Calculated properties

1. rhombohedral Sc$_{2}$C$_{3}$N$_{6}$ (space group R-3c, rhombohedral): DFT (r2SCAN) band gap pressure coefficient 6.1 meV/GPa, calculated V(dE_g/dV) -0.44 eV, calculated volume deformation potential of the minimum direct band gap -0.11 eV, bulk modulus (K) 71.7 GPa
2. Hf3Ir7Si4 (space group C2/m): DFT (r2SCAN) DOS at E$_{F}$ with SOC 0.34 per eV per atom, atomization energy per atom with SOC 6.81 eV atom⁻¹
3. monoclinic RbAuBr$_{3}$ (rubidium gold bromide) (space group C2/m, monoclinic): r²SCAN and r²SCAN+rVV10 ε$_{inf}$ 9.90, ε$_{ionic}$ 4.89, refractive index 3.15, linear birefringence 1.929, optical reflectivity at photon energies below E$_{g}$ 0.268, electronic dipole polarizability 28.9 Å³ per formula unit
4. GdVO4 (space group I41/amd), Si substituting for V, 1 in 6: HISS calculated widest band gap in the vicinity of the Fermi level 3.816 eV, calculated highest occupied to lowest unoccupied eigenvalue gap 1.127 eV, net magnetic moment of the simulation cell (spin only) 41 μB, largest on-site spin moment 6.940 μB
5. CdSiAs$_{2}$(110) grown on InGaP$_{2}$(100) [zincblende (110)]: r²SCAN+rVV10 interfacial work of separation 1.61 J/m², shortest interfacial contact distance 2.29 Å, potential step due to the interface dipole -0.27 eV
6. orthorhombic AcPd$_{4}$Al intermetallic (space group Cmmm, orthorhombic): DFT (r2SCAN) electric field gradient (EFG) V$_{zz}$ at actinium nuclei 20.1 ×10²¹ V/m², asymmetry parameter of the electric field gradient at Ac 0.60, electric field gradient (EFG) V$_{zz}$ at aluminum nuclei 2.86 ×10²¹ V/m², asymmetry parameter of the electric field gradient at Al 0.78, abs(C$_{Q}$) for Al 10.2 MHz, highest-frequency Al NQR line 2.79 MHz
7. orthorhombic Hg$_{4}$Te$_{3}$Se (space group Pmn2$_{1}$, orthorhombic), holes in the valence band: r²SCAN with spin–orbit coupling (remark: The undoped crystal's own electrons and holes change the coefficient by 10 μV/K or more up to 10¹⁹ per cm³ at 300 K, up to 10²⁰ at 600 K and up to 10²⁰ at 900 K, and the second set's often at heavier doping and lower temperature too. Those values, of which some even have their sign reversed, hang on the gap, and on giving electrons and holes the same relaxation time. r2SCAN usually makes a gap too narrow. HSE06 gives these bands no gap) peak thermoelectric power factor per relaxation time at 300 K 3.7 ×10¹⁰ W/(m K² s), peak thermoelectric power factor per relaxation time at 600 K 10 ×10¹⁰ W/(m K² s), peak thermoelectric power factor per relaxation time at 900 K 18 ×10¹⁰ W/(m K² s)
8. hexagonal BaP (barium phosphide) (space group P-62m, hexagonal): r²SCAN and r²SCAN+rVV10 largest linear electro-optic coefficient 0.27 pm/V, largest product of the cubed refractive index and the Pockels coefficient 4.43 pm/V, largest electro-optic n³r normalised to the permittivity along the field 0.40 pm/V
9. orthorhombic SnZnAsP (space group I2$_{1}$2$_{1}$2$_{1}$, orthorhombic), Al$_\text{Sn}$, in the growth that favours it most: r²SCAN with HSE06 band edges defect formation energy ΔH$_{D}$,q (q = 0, E$_{F}$ = E$_{V}$) 0.72 eV, defect formation energy ΔH$_{D}$,q (q = -1, E$_{F}$ = E$_{V}$) 0.74 eV
10. C12H9InO6 (space group Pmc21): r²SCAN+rVV10 in-plane conduction-band effective mass 5.3 mₑ, electron DOS effective mass 5.2 mₑ, conduction band effective density of states N$_{c}$ at 300 K 3e+20 cm⁻³, energy separation to the next conduction band 0.07 eV, effective mass (holes) 2.1 mₑ, effective mass of holes within the layers 4.4 mₑ
11. Cs3Ce2ScTe6 (space group C2/m): r²SCAN+rVV10 modulus of the Ce atomic spin moment with SO coupling 1.04 μB
12. rhombohedral CaAg$_{4}$Sb$_{2}$ (calcium silver antimonide) (space group R-3m, rhombohedral): DFT (r2SCAN) resistivity–mean free path product along the worst axis 55.0 ×10⁻¹⁶ Ω m²